With hybrid DFT (HSE06), we obtain for LiAgBa2Te2F2 in P-4m2 a conventional cell volume of 199.9 Å³ and a number of formula units Z of 1.

With DFT (r2SCAN), we obtain for Al2Ge in P21/m a conventional cell volume (Z = 6) of 344.7 Å³.